{"compound": "Zr3Zn3N", "space_group": "Fd-3m", "system": "(111) surface, ending in 3 Zr over ZnN3 and, on the other side, ending in 3 Zn over 3 Zr", "method": "DFT (r2SCAN)", "mean surface energy [J/m²]": 1.80, "mean tensile surface stress averaged over directions [N/m]": 2.6}